According to r2SCAN meta-GGA, Ca2FeAlAsO3 [P4/nmm] has a mean net atomic charge of Ca from Bader analysis of 1.54 e, a mean net atomic charge of Fe from Bader analysis of 0.45 e, a mean net atomic charge of Al from Bader analysis of 2.56 e, a mean net atomic charge of As from Bader analysis of -1.17 e and a mean net atomic charge of O from Bader analysis of -1.64 e.
According to r2SCAN meta-GGA, V9O21(PO4) [I-4] has a mean net atomic charge of V from Bader analysis of 2.36 e, a mean net atomic charge of P from Bader analysis of 3.90 e and a mean net atomic charge of O from Bader analysis of -1.01 e.
At the r2SCAN meta-GGA level, Ti6VMn2 [C2/m] shows a mean net atomic charge of Ti from Bader analysis of 0.44 e, a mean net atomic charge of V from Bader analysis of -0.06 e and a mean net atomic charge of Mn from Bader analysis of -1.29 e.
At the r2SCAN meta-GGA level, Mg3PtN [Pm-3m] shows a mean net atomic charge of Mg from Bader analysis of 1.65 e, a mean net atomic charge of Pt from Bader analysis of -2.54 e and a mean net atomic charge of N from Bader analysis of -2.40 e.
At the r2SCAN meta-GGA level, YGaGe [Cc] shows a mean net atomic charge of Y from Bader analysis of 1.61 e, a mean net atomic charge of Ga from Bader analysis of -0.48 e and a mean net atomic charge of Ge from Bader analysis of -1.13 e.
At the r2SCAN meta-GGA level, Hf6Fe16Si7 [Fm-3m] shows a mean net atomic charge of Hf from Bader analysis of 1.37 e, a mean net atomic charge of Fe from Bader analysis of -0.26 e and a mean net atomic charge of Si from Bader analysis of -0.58 e.
According to r2SCAN+U, Fe9Ti3O16 [Pnnm] has a mean net atomic charge of Fe from Bader analysis of 1.55 e, a mean net atomic charge of Ti from Bader analysis of 2.36 e and a mean net atomic charge of O from Bader analysis of -1.31 e.
At the r2SCAN+rVV10 level, NH4PbI3 [Pnma] shows a mean net atomic charge of N from Bader analysis of -1.14 e, a mean net atomic charge of H from Bader analysis of 0.48 e, a mean net atomic charge of Pb from Bader analysis of 1.00 e and a mean net atomic charge of I from Bader analysis of -0.59 e.
According to r2SCAN+rVV10, GeH2At2 [C2/m] has a mean net atomic charge of Ge from Bader analysis of 0.59 e, a mean net atomic charge of H from Bader analysis of -0.01 e and a mean net atomic charge of At from Bader analysis of -0.28 e.
At the r2SCAN meta-GGA level, Mo2Mn6P3 [Pmmn] shows a mean net atomic charge of Mo from Bader analysis of 0.60 e, a mean net atomic charge of Mn from Bader analysis of 0.42 e and a mean net atomic charge of P from Bader analysis of -1.24 e.
According to r2SCAN+rVV10, SrNi [R-3m] has a mean net atomic charge of Sr from Bader analysis of 0.87 e and a mean net atomic charge of Ni from Bader analysis of -0.87 e.
According to r2SCAN meta-GGA, HfZr3C2Se2 [P3m1] has a mean net atomic charge of Hf from Bader analysis of 1.84 e, a mean net atomic charge of Zr from Bader analysis of 1.75 e, a mean net atomic charge of C from Bader analysis of -2.24 e and a mean net atomic charge of Se from Bader analysis of -1.31 e.
According to r2SCAN meta-GGA, Li3AgPu2Se6 [C2/m] has a mean net atomic charge of Li from Bader analysis of 0.91 e, a mean net atomic charge of Ag from Bader analysis of 0.43 e, a mean net atomic charge of Pu from Bader analysis of 1.82 e and a mean net atomic charge of Se from Bader analysis of -1.13 e.
At the r2SCAN+rVV10 level, Tl2SeBr6 [P21/c] shows a mean net atomic charge of Tl from Bader analysis of 0.74 e, a mean net atomic charge of Se from Bader analysis of 0.86 e and a mean net atomic charge of Br from Bader analysis of -0.39 e.
According to r2SCAN meta-GGA, Sc6As2Te3Se [C2/m] has a mean net atomic charge of Sc from Bader analysis of 1.59 e, a mean net atomic charge of As from Bader analysis of -1.95 e, a mean net atomic charge of Te from Bader analysis of -1.35 e and a mean net atomic charge of Se from Bader analysis of -1.59 e.
According to r2SCAN meta-GGA, Ca4AsNSe [I4mm] has a mean net atomic charge of Ca from Bader analysis of 1.43 e, a mean net atomic charge of As from Bader analysis of -2.11 e, a mean net atomic charge of N from Bader analysis of -2.02 e and a mean net atomic charge of Se from Bader analysis of -1.58 e.
According to r2SCAN+U, Rb3CoO3 [P63/m] has a mean net atomic charge of Rb from Bader analysis of 0.83 e, a mean net atomic charge of Co from Bader analysis of 1.28 e and a mean net atomic charge of O from Bader analysis of -1.25 e.
According to r2SCAN meta-GGA, Y3Mg2In4 [C2/m] has a mean net atomic charge of Y from Bader analysis of 1.38 e, a mean net atomic charge of Mg from Bader analysis of 1.33 e and a mean net atomic charge of In from Bader analysis of -1.70 e.
According to r2SCAN+rVV10, C6H10N18O2 [P-1] has a mean net atomic charge of C from Bader analysis of 1.29 e, a mean net atomic charge of H from Bader analysis of 0.50 e, a mean net atomic charge of O from Bader analysis of -0.66 e and a mean net atomic charge of N from Bader analysis of -0.64 e.